compound  space group  case  method  result  experiment
Ti2Zn2Ga  Cmmm  -  r2SCAN meta-GGA  ΔEf -0.25 eV/atom  -
CoSbAsO6  P-31c  at 300 K  r2SCAN+U  lattice contribution to the thermal conductivity parallel to a 13 W m-1 K-1; b-axis lattice thermal conductivity 13 W m-1 K-1; κph ∥ c 8.1 W m-1 K-1  -
SbAlB2P4  P3m1  -  r2SCAN meta-GGA  ρ 3.531 g cm⁻³; mean distance to the closest neighbouring atom 2.145 Å; cell parameter a 3.360 Å; cell parameter along the c axis 14.16 Å; ⟨d⟩ from the Sb site to its 4 NNs 2.753 Å  -
Y4AgIn  P4/mmm  -  r2SCAN meta-GGA  interstitial electron count per f.u. 0.59  -
ζ-V2O5  C2/m  -  r2SCAN meta-GGA  hole mass along the b-axis 3.0 mₑ; m*h,a 9.4 mₑ  -
zinc-blende GaN  -  -  vdW-DF3-opt2  incompressibility 180 GPa  GaN (hexagonal, P63mc): bulk modulus = 194 GPa (Voigt average of measured single-crystal stiffnesses)
LaYCu2  Fm-3m  point defect Ni_Cu, 1 in 16  DFT (PBEsol)  electronic density of states near the Fermi level (within about 0.4 eV) 0.873 states/eV per atom  -
LaAgSe2  P21/c  at 300 K  r2SCAN+rVV10  phonon thermal conductivity 0.88 W m-1 K-1; monoisotopic lattice thermal conductivity 0.88 W m-1 K-1; lattice thermal conductivity at a crystallite size of 100 nm 0.72 W m-1 K-1; thermal diffusivity α (lattice only) 0.55 mm²/s; volumetric heat capacity at constant volume 1.61 MJ/(m³ K); heat-capacity-weighted phonon–phonon linewidth in per cent of frequency 4.4  -